Compound & Symmetry & Method & Result \\
\hline
Ag3Mg6La2 & #189 & r²SCAN & resistivity times mean free path along worst axis 23.1 ×10⁻¹⁶ Ω m²; spin polarisation of current -4 % \\
GaSiCN & #156 & HSE & calculated least direct gap 4.12 eV; calculated band gap with spin-orbit coupling 4.11 eV; density 4.79 g/cm³; energy above competing phases 100 meV/atom \\